TlC4O2F2 [P-1, #2], In_Tl center, substitution level 1/4; M05; theoretical max. energy gap near E_F 4.141 eV; theoretical energy of the lowest unoccupied state relative to the highest occupied state 4.141 eV